When In3 Zn1 Zr2 (Cmmm, orthorhombic) is calculated with r2SCAN meta-GGA, the magnetic moment is 0.00 μB per atom.
When Hf1 Mn1 Ru2 (P4/mmm, tetragonal) is calculated with HSE06 hybrid DFT, the magnetic moment is 0.89 μB per atom.